We ran r2SCAN meta-GGA on Y2Cu2O5 (Pnma) and found that its net magnetic moment is 0.00 μB/atom. When a (001)-oriented Zn3Mo2O9 surface (P21/m, monoclinic) (terminated by O over O and Mo, from the bulk band edges) is calculated with HSE06 hybrid DFT, the surface ionization energy is 9.01 eV.